We ran AFQMC on cohesion (against r2SCAN) on magnesium metaborate (space group C2/c, No. 15) and found that its AFQMC correction to the cohesive energy is -0.05 eV atom⁻¹.
When calcite-type GaBO3 (space group R-3c) is calculated with AFQMC on cohesion (against r2SCAN), the AFQMC correction to the cohesive energy is -0.01 eV atom⁻¹.
We ran AFQMC on cohesion (against r2SCAN) on Al5As2PSe3 (space group Pmm2, No. 25) and found that its AFQMC correction to the cohesive energy is 0.07 eV atom⁻¹.
When Ag2GaBS4 (space group I-4, No. 82) is calculated with AFQMC on cohesion (against r2SCAN), the AFQMC correction to the cohesive energy is 0.05 eV atom⁻¹.